First-principles data

Q: What does r2SCAN give for NbBe12 (space group I4/mmm, tetragonal)?
A: The ε2 at 0.5 eV excluding the intraband (Drude) term is 32, the ε2 at 0.75 eV excluding the intraband (Drude) term is 24, the ε2 at 1 eV excluding the intraband (Drude) term is 27, the ε2 at 1.25 eV excluding the intraband (Drude) term is 28, the ε2 at 1.5 eV excluding the intraband (Drude) term is 23 and the ε2 at 2 eV excluding the intraband (Drude) term is 19.

Task: estimate the r2SCAN result for SrAu3Si2 (space group C2/m, monoclinic).
Answer: ε2 at 0.5 eV excluding the intraband (Drude) term 84, ε2 at 0.75 eV excluding the intraband (Drude) term 44, ε2 at 1 eV excluding the intraband (Drude) term 26, ε2 at 1.25 eV excluding the intraband (Drude) term 23, ε2 at 1.5 eV excluding the intraband (Drude) term 19 and ε2 at 2 eV excluding the intraband (Drude) term 14

Task: estimate the r2SCAN result for SrRh6Ga12 (space group R-3m, rhombohedral).
Answer: ε2 at 3 eV excluding the intraband (Drude) term 13 and ε2 at 5 eV excluding the intraband (Drude) term 10

Task: estimate the r2SCAN result for Tm2Pd2In (space group P4/mbm).
Answer: ε2 at 3 eV excluding the intraband (Drude) term 10 and ε2 at 5 eV excluding the intraband (Drude) term 6.4

Task: estimate the r2SCAN result for Ni2Ge (space group Pnma, orthorhombic).
Answer: ε2 at 3 eV excluding the intraband (Drude) term 9.9 and ε2 at 5 eV excluding the intraband (Drude) term 12

Task: estimate the r2SCAN result for PdPt4Zn2 (space group R-3m, rhombohedral).
Answer: ε2 at 3 eV excluding the intraband (Drude) term 11 and ε2 at 5 eV excluding the intraband (Drude) term 6.1

Task: estimate the r2SCAN result for WMo2 (space group Cmcm, orthorhombic).
Answer: ε2 at 3 eV excluding the intraband (Drude) term 24 and ε2 at 5 eV excluding the intraband (Drude) term 27

Q: What does r2SCAN give for Cu2Ge (space group P4/nmm, tetragonal)?
A: The ε2 at 0.5 eV excluding the intraband (Drude) term is 73, the ε2 at 0.75 eV excluding the intraband (Drude) term is 47, the ε2 at 1 eV excluding the intraband (Drude) term is 28, the ε2 at 1.25 eV excluding the intraband (Drude) term is 15, the ε2 at 1.5 eV excluding the intraband (Drude) term is 9.0 and the ε2 at 2 eV excluding the intraband (Drude) term is 5.8.

Q: What does r2SCAN+rVV10 give for Au2SnTe (space group P21/m, monoclinic)?
A: The ε2 at 3 eV excluding the intraband (Drude) term is 15 and the ε2 at 5 eV excluding the intraband (Drude) term is 6.5.

Q: What does r2SCAN+rVV10 give for CaAuBi (space group R3m)?
A: The ε2 at 3 eV excluding the intraband (Drude) term is 15 and the ε2 at 5 eV excluding the intraband (Drude) term is 6.8.

Q: What does r2SCAN give for PdAgGa3 (space group C2/m, monoclinic)?
A: The ε2 at 3 eV excluding the intraband (Drude) term is 12 and the ε2 at 5 eV excluding the intraband (Drude) term is 5.6.

Q: What does r2SCAN give for CaNiPdAs2 (space group I-4m2, tetragonal)?
A: The ε2 at 3 eV excluding the intraband (Drude) term is 8.9 and the ε2 at 5 eV excluding the intraband (Drude) term is 6.1.

Q: What does r2SCAN give for CaIr6Al12 (space group R-3m, rhombohedral)?
A: The ε2 at 0.5 eV excluding the intraband (Drude) term is 59, the ε2 at 0.75 eV excluding the intraband (Drude) term is 40, the ε2 at 1 eV excluding the intraband (Drude) term is 28, the ε2 at 1.25 eV excluding the intraband (Drude) term is 17, the ε2 at 1.5 eV excluding the intraband (Drude) term is 11 and the ε2 at 2 eV excluding the intraband (Drude) term is 11.

Q: What does r2SCAN+rVV10 give for La2MgNiBi (space group P4/mmm)?
A: The ε2 at 3 eV excluding the intraband (Drude) term is 14 and the ε2 at 5 eV excluding the intraband (Drude) term is 6.9.

Task: estimate the r2SCAN+rVV10 result for La4InTe2Se (space group P2/m, monoclinic).
Answer: ε2 at 3 eV excluding the intraband (Drude) term 4.1 and ε2 at 5 eV excluding the intraband (Drude) term 7.5

Q: What does r2SCAN give for Ta4BS5 (space group C2/m)?
A: The ε2 at 3 eV excluding the intraband (Drude) term is 12 and the ε2 at 5 eV excluding the intraband (Drude) term is 8.0.

Task: estimate the r2SCAN result for AgHf4S8 (space group R-3m, rhombohedral).
Answer: ε2 at 3 eV excluding the intraband (Drude) term 8.3 and ε2 at 5 eV excluding the intraband (Drude) term 5.0

Q: What does r2SCAN give for La2AuGe3 (space group Imm2, orthorhombic)?
A: The ε2 at 0.5 eV excluding the intraband (Drude) term is 32, the ε2 at 0.75 eV excluding the intraband (Drude) term is 29, the ε2 at 1 eV excluding the intraband (Drude) term is 25, the ε2 at 1.25 eV excluding the intraband (Drude) term is 24, the ε2 at 1.5 eV excluding the intraband (Drude) term is 21 and the ε2 at 2 eV excluding the intraband (Drude) term is 17.

Task: estimate the r2SCAN result for Ba2Au6GaSi (space group Fm-3m, cubic).
Answer: ε2 at 0.5 eV excluding the intraband (Drude) term 58, ε2 at 0.75 eV excluding the intraband (Drude) term 65, ε2 at 1 eV excluding the intraband (Drude) term 24, ε2 at 1.25 eV excluding the intraband (Drude) term 11, ε2 at 1.5 eV excluding the intraband (Drude) term 7.2 and ε2 at 2 eV excluding the intraband (Drude) term 5.5

Task: estimate the r2SCAN result for V6Mo5Sb (space group Immm, orthorhombic).
Answer: ε2 at 0.5 eV excluding the intraband (Drude) term 92, ε2 at 0.75 eV excluding the intraband (Drude) term 76, ε2 at 1 eV excluding the intraband (Drude) term 61, ε2 at 1.25 eV excluding the intraband (Drude) term 49, ε2 at 1.5 eV excluding the intraband (Drude) term 42 and ε2 at 2 eV excluding the intraband (Drude) term 30

Q: What does r2SCAN give for Y2NiPd (space group Pmn21, orthorhombic)?
A: The ε2 at 3 eV excluding the intraband (Drude) term is 10 and the ε2 at 5 eV excluding the intraband (Drude) term is 6.1.

Task: estimate the r2SCAN result for CaNiAs (space group P-6m2, hexagonal).
Answer: ε2 at 3 eV excluding the intraband (Drude) term 4.4 and ε2 at 5 eV excluding the intraband (Drude) term 5.7

Task: estimate the r2SCAN+rVV10 result for Th2IrI2 (space group C2/m, monoclinic).
Answer: ε2 at 0.5 eV excluding the intraband (Drude) term 14, ε2 at 0.75 eV excluding the intraband (Drude) term 17, ε2 at 1 eV excluding the intraband (Drude) term 9.4, ε2 at 1.25 eV excluding the intraband (Drude) term 3.6, ε2 at 1.5 eV excluding the intraband (Drude) term 4.9 and ε2 at 2 eV excluding the intraband (Drude) term 4.4

Task: estimate the r2SCAN result for Mn2AuC (space group P63/mmc, hexagonal).
Answer: ε2 at 0.5 eV excluding the intraband (Drude) term 65, ε2 at 0.75 eV excluding the intraband (Drude) term 59, ε2 at 1 eV excluding the intraband (Drude) term 65, ε2 at 1.25 eV excluding the intraband (Drude) term 47, ε2 at 1.5 eV excluding the intraband (Drude) term 33 and ε2 at 2 eV excluding the intraband (Drude) term 21

Q: What does r2SCAN give for TiNi4Rh (space group F-43m, cubic)?
A: The ε2 at 3 eV excluding the intraband (Drude) term is 21 and the ε2 at 5 eV excluding the intraband (Drude) term is 7.1.

Task: estimate the r2SCAN result for Sc2InAl (space group P4/mmm, tetragonal).
Answer: ε2 at 0.5 eV excluding the intraband (Drude) term 46, ε2 at 0.75 eV excluding the intraband (Drude) term 40, ε2 at 1 eV excluding the intraband (Drude) term 26, ε2 at 1.25 eV excluding the intraband (Drude) term 17, ε2 at 1.5 eV excluding the intraband (Drude) term 18 and ε2 at 2 eV excluding the intraband (Drude) term 17

Task: estimate the r2SCAN result for Fe3Rh4Zn (space group Pmmm, orthorhombic).
Answer: ε2 at 3 eV excluding the intraband (Drude) term 21 and ε2 at 5 eV excluding the intraband (Drude) term 6.1

Task: estimate the r2SCAN+rVV10 result for BaMo3Te3 (space group P63/m).
Answer: ε2 at 3 eV excluding the intraband (Drude) term 15 and ε2 at 5 eV excluding the intraband (Drude) term 13

Task: estimate the r2SCAN result for Zn13Ga3 (space group Amm2, orthorhombic).
Answer: ε2 at 0.5 eV excluding the intraband (Drude) term 65, ε2 at 0.75 eV excluding the intraband (Drude) term 21, ε2 at 1 eV excluding the intraband (Drude) term 10, ε2 at 1.25 eV excluding the intraband (Drude) term 8.5, ε2 at 1.5 eV excluding the intraband (Drude) term 14 and ε2 at 2 eV excluding the intraband (Drude) term 20

Task: estimate the r2SCAN result for Ir5BeGa4 (space group P4/mmm, tetragonal).
Answer: ε2 at 3 eV excluding the intraband (Drude) term 14 and ε2 at 5 eV excluding the intraband (Drude) term 8.2

Q: What does r2SCAN give for Pd6AlSn2 (space group P-62m, hexagonal)?
A: The ε2 at 0.5 eV excluding the intraband (Drude) term is 65, the ε2 at 0.75 eV excluding the intraband (Drude) term is 17, the ε2 at 1 eV excluding the intraband (Drude) term is 12, the ε2 at 1.25 eV excluding the intraband (Drude) term is 9.6, the ε2 at 1.5 eV excluding the intraband (Drude) term is 11 and the ε2 at 2 eV excluding the intraband (Drude) term is 22.

Task: estimate the r2SCAN result for LaMg3Pd2 (space group P6/mmm).
Answer: ε2 at 0.5 eV excluding the intraband (Drude) term 129, ε2 at 0.75 eV excluding the intraband (Drude) term 60, ε2 at 1 eV excluding the intraband (Drude) term 36, ε2 at 1.25 eV excluding the intraband (Drude) term 26, ε2 at 1.5 eV excluding the intraband (Drude) term 18 and ε2 at 2 eV excluding the intraband (Drude) term 10